Simulation summary

Compound  Symmetry  Method  Result
InSm3N  Pm-3m, no. 221  DFT (PBE)  volume of the unit cell 125.6 Å³; number of formula units Z 1
Hg3SnS4  I-42m, no. 121  DFT (PBEsol)  volume of the unit cell 435.6 Å³; number of formula units Z 2
GeSb  Pm-3m  DFT (PBE)  volume of the unit cell 45.92 Å³; number of atoms in the cell 2
SnHf3O8  I-42m, no. 121  PET-OMAD-S (machine-learned potential)  volume of the unit cell (Z = 2) 265.4 Å³
IrLaC2  P4_1, no. 76  r2SCAN meta-GGA  volume of the unit cell (16 atoms) 243.7 Å³; volume per atom 15.23 Å³
L21 InHfPd2  -  revTPSS  volume of the unit cell 274.6 Å³; number of formula units Z 4; volume per atom 17.16 Å³
BiAlS3  P21/m  PET-OMat-S (machine-learned potential)  volume of the unit cell (10 atoms) 240.4 Å³
Pt2TmSi2  I4/mmm, no. 139  r2SCAN meta-GGA  volume of the unit cell 168.1 Å³; number of formula units Z 2
Sr2Si5N8  Pnma, no. 62  r2SCAN+rVV10  volume of the unit cell (Z = 4) 723.6 Å³
Ag3Ca4Ge  R-3m, no. 166  SevenNet-l3i5 (machine-learned potential)  volume of the unit cell (hexagonal axes) 609.7 Å³; number of formula units Z 3; volume per atom 25.40 Å³
GaCoGe  F-43m, no. 216  PET-OMat-S (machine-learned potential)  volume of the unit cell 181.0 Å³; number of atoms in the cell 12
SnHfSe3S  P1, no. 1  DFT (PBE)  volume of the unit cell (12 atoms) 283.8 Å³